{"formula": "trigonal La1 O3 Y1", "sg": "P3m1, #156", "xc": "PBE", "volume of the conventional unit cell [Å³]": 76.11, "number of atoms in the cell": 5, "volume per atom [Å³]": 15.22}
{"formula": "triclinic As3 P5 Re2", "sg": "P1, #1", "xc": "r²SCAN", "volume of the conventional unit cell [Å³]": 172.6, "number of formula units Z": 1, "volume per atom [Å³]": 17.26}
{"formula": "monoclinic TaNi3", "xc": "PBE", "volume of the conventional unit cell [Å³]": 198.2, "number of formula units Z": 4}
{"formula": "trigonal Cu1 F6 Li1 Sr1", "sg": "P312, #149", "xc": "r2SCAN+D4", "volume of the conventional unit cell [Å³]": 116.9, "number of atoms in the cell": 9}
{"formula": "CoAgCu", "sg": "P2/m", "xc": "PBEsol", "volume of the conventional unit cell (6 atoms) [Å³]": 77.20}
{"formula": "tetragonal Hf1 N2 U1", "sg": "P42/mmc, #131", "xc": "r²SCAN", "volume of the conventional unit cell (16 atoms) [Å³]": 209.1}
{"formula": "hexagonal H1 Ho1 Mg1 Pd1", "sg": "P-62m, #189", "xc": "r²SCAN", "volume of the conventional unit cell (Z = 3) [Å³]": 194.3, "volume per atom [Å³]": 16.19}
{"formula": "PbSiCSn", "sg": "Pmm2", "xc": "PET-OMat-S (machine-learned potential)", "volume of the conventional unit cell (4 atoms) [Å³]": 99.27}
{"formula": "Li4SnSiS6", "sg": "Cm", "xc": "PBEsol", "volume of the conventional unit cell [Å³]": 487.5, "number of atoms in the cell": 24, "volume per atom [Å³]": 20.31}
{"formula": "RuGa12", "sg": "Im-3m", "xc": "r²SCAN", "volume of the conventional unit cell [Å³]": 448.0, "number of atoms in the cell": 26}
{"formula": "tetragonal Co1 Nb1 Ti4", "sg": "P4/mmm, #123", "xc": "r²SCAN", "volume of the conventional unit cell [Å³]": 96.10, "number of atoms in the cell": 6}
{"formula": "Nb2GeC MAX phase", "xc": "r²SCAN", "volume of the conventional unit cell (Z = 2) [Å³]": 114.8}
{"formula": "cubic Ca1 In1 Li1 Sc1", "sg": "F-43m, #216", "xc": "optB88-vdW", "volume of the conventional unit cell [Å³]": 395.4, "number of formula units Z": 4}
{"formula": "tetragonal Ba3 Bi3 Ca2", "sg": "P-4m2, #115", "xc": "PBE+D3(BJ)", "volume of the conventional unit cell [Å³]": 317.9, "number of atoms in the cell": 8}
{"formula": "tetragonal Hf1 N3 Ti1 Zr1", "sg": "I4mm, #107", "xc": "PET-OMAD-S (machine-learned potential)", "volume of the conventional unit cell [Å³]": 131.1, "number of atoms in the cell": 12, "volume per atom [Å³]": 10.93}
{"formula": "D019 MgCd3", "sg": "P63/mmc", "xc": "r2SCAN+rVV10", "volume of the conventional unit cell [Å³]": 164.9, "number of formula units Z": 2, "volume per atom [Å³]": 20.61}
{"formula": "rhombohedral Co5 Pd1 Pt2", "sg": "R3m, #160", "xc": "EAM (force field)", "volume of the conventional unit cell (hexagonal axes, 24 atoms) [Å³]": 306.9}
{"formula": "AlWMoNi", "sg": "F-43m", "xc": "LDA", "volume of the conventional unit cell (Z = 4) [Å³]": 219.3, "volume per atom [Å³]": 13.71}
{"formula": "monoclinic As2 Ga1 In1", "sg": "Cm, #8", "xc": "SCAN+rVV10", "volume of the conventional unit cell [Å³]": 603.6, "number of formula units Z": 6, "volume per atom [Å³]": 25.15}
{"formula": "tetragonal ordered Mg0.25Hg0.5Zn0.25S", "sg": "I-42m, #121", "xc": "r²SCAN", "volume of the conventional unit cell [Å³]": 374.5, "number of atoms in the cell": 16}
{"formula": "monoclinic Au1 Co1 S2", "sg": "C2/c, #15", "xc": "PBEsol", "volume of the conventional unit cell [Å³]": 256.1, "number of formula units Z": 4}
{"formula": "tetragonal ordered AgZn0.5Cd0.5", "sg": "I-4m2, #119", "xc": "r²SCAN", "volume of the conventional unit cell [Å³]": 138.0, "number of atoms in the cell": 8}
{"formula": "tetragonal Ga1 K1 S4 Si1", "sg": "I-4, #82", "xc": "SevenNet-l3i5 (machine-learned potential)", "volume of the conventional unit cell [Å³]": 365.1, "number of formula units Z": 2}
{"formula": "rhombohedral Cr1 O3 Rh1", "sg": "R-3, #148", "xc": "r2SCAN+U", "volume of the conventional unit cell (hexagonal axes, Z = 6) [Å³]": 305.1}
{"formula": "tetragonal Cs2 F4 O1 Re1", "sg": "P4/mmm, #123", "xc": "PBE", "volume of the conventional unit cell (Z = 1) [Å³]": 181.5, "volume per atom [Å³]": 22.69}
{"formula": "hexagonal Al1 Ru5", "sg": "P-62m, #189", "xc": "r²SCAN", "volume of the conventional unit cell (Z = 1) [Å³]": 81.62}
{"formula": "rhombohedral ordered Cd0.5Hg0.5Se0.5Te0.5", "sg": "R3m, #160", "xc": "SevenNet-l3i5+D3(BJ) (machine-learned potential)", "volume of the conventional unit cell (hexagonal axes) [Å³]": 769.0, "number of atoms in the cell": 24}
{"formula": "CdIn2CrCl6", "sg": "I4/m", "xc": "r2SCAN+U+rVV10", "volume of the conventional unit cell (Z = 2) [Å³]": 508.0}
{"formula": "AlB2-type HoB2", "xc": "HSEsol", "volume of the conventional unit cell (Z = 1) [Å³]": 34.80, "volume per atom [Å³]": 11.60}
{"formula": "triclinic As1 Cu4 Pt5", "sg": "P-1, #2", "xc": "r²SCAN", "volume of the conventional unit cell [Å³]": 137.9, "number of formula units Z": 1}
{"formula": "trigonal As1 O6 Pb1 Sb1", "sg": "P312, #149", "xc": "LDA", "volume of the conventional unit cell (Z = 1) [Å³]": 119.8, "volume per atom [Å³]": 13.31}
{"formula": "trigonal Co2 Fe3 Mn1", "sg": "P-3m1, #164", "xc": "MEAM (force field)", "volume of the conventional unit cell [Å³]": 70.23, "number of formula units Z": 1}